According to r2SCAN+D3(BJ), C<sub>4</sub>HN<sub>5</sub> [#14] has a unit-cell volume of 489.9 Å³ and a number of atoms in the cell of 40.
At the HSE06 hybrid DFT level, Ba<sub>3</sub>TaCuAs<sub>4</sub> [#62] shows a unit cell volume of 1122 Å³ and a number of formula units Z of 4.
According to r2SCAN meta-GGA, Rb<sub>3</sub>AcTa<sub>2</sub>O<sub>8</sub> [#164] has a volume of the conventional unit cell of 289.2 Å³ and a number of atoms in the cell of 14.
According to r2SCAN meta-GGA, V2Nb4C3 [P-3m1] has a unit cell volume of 118.8 Å³ and a number of atoms in the cell of 9.
According to r2SCAN meta-GGA, MoPtNi<sub>2</sub> [#25] has a volume of the unit cell (Z = 1) of 51.77 Å³ and a volume per atom of 12.94 Å³.
At the DFT-LDA level, SnSi3O8 [Cmmm] shows a volume of the conventional unit cell of 208.7 Å³ and a number of formula units Z of 2.
At the r2SCAN+SOC level, Pt<sub>2</sub>Si [#189] shows a conventional cell volume (9 atoms) of 130.9 Å³.
According to DFT (PBEsol), CrFe<sub>4</sub>Pd [#216] (remark: doubtful) has a volume of the conventional unit cell of 282.7 Å³, a number of formula units Z of 4 and a volume per atom of 11.78 Å³.
According to r2SCAN+D3(BJ)-ATM, Zr<sub>5</sub>C<sub>4</sub>O [#166] has a volume of the conventional unit cell (hexagonal axes, Z = 3) of 385.6 Å³.
At the N12 level, LaScSb [#139] shows a unit-cell volume (12 atoms) of 329.2 Å³.
At the SevenNet-l3i5 (machine-learned potential) level, BaMn<sub>4</sub>O<sub>8</sub> [#166] shows a unit cell volume (hexagonal axes) of 601.6 Å³, a number of atoms in the cell of 39 and a volume per atom of 15.43 Å³.
At the GFN1-xTB (tight binding) level, AlGaP<sub>2</sub> [#115] shows a volume of the conventional unit cell of 87.67 Å³, a number of atoms in the cell of 4 and a volume per atom of 21.92 Å³.
According to Stillinger-Weber (force field), GaN has a unit-cell volume (4 atoms) of 45.93 Å³.
According to HSE06 hybrid DFT, Be4P2Te [I-4m2] has a unit-cell volume (14 atoms) of 216.3 Å³.
According to PET-OMat-S (machine-learned potential), BaEuHf<sub>2</sub>O<sub>6</sub> [#123] has a cell volume V of 144.5 Å³ and a number of formula units Z of 1.
According to PET-MAD-S 1.6 (machine-learned potential), InGa<sub>5</sub>Sb<sub>6</sub> [#115] has a cell volume of 358.7 Å³ and a number of formula units Z of 1.
At the r2SCAN meta-GGA level, Sc<sub>5</sub>SbSe<sub>4</sub> [#166] shows a unit cell volume (hexagonal axes, 30 atoms) of 639.3 Å³ and a volume per atom of 21.31 Å³.
At the rev-vdW-DF2 level, La<sub>5</sub>Ge<sub>3</sub> [#193] shows a volume of the conventional unit cell of 476.8 Å³ and a number of formula units Z of 2.
According to DFT (PBE), LuIr<sub>2</sub> [#139] has a conventional cell volume (6 atoms) of 111.8 Å³.
At the r2SCAN+D3(BJ) level, SnNbS<sub>2</sub>Se<sub>2</sub> [#156] shows a unit cell volume (12 atoms) of 267.2 Å³ and a volume per atom of 22.27 Å³.
At the r2SCAN meta-GGA level, Th<sub>2</sub>CoNi [#11] shows a unit-cell volume (Z = 2) of 169.0 Å³ and a volume per atom of 21.12 Å³.
According to r2SCAN meta-GGA, Hf<sub>3</sub>Ta<sub>3</sub>In<sub>2</sub> [#107] has a volume of the conventional unit cell (16 atoms) of 323.9 Å³ and a volume per atom of 20.25 Å³.
According to r2SCAN meta-GGA, RaPdP [#198] has a volume of the unit cell of 301.8 Å³, a number of formula units Z of 4 and a volume per atom of 25.15 Å³.
At the DFT (PBEsol) level, MgY<sub>2</sub>Se<sub>3</sub> [#139] shows a volume of the unit cell (12 atoms) of 267.5 Å³.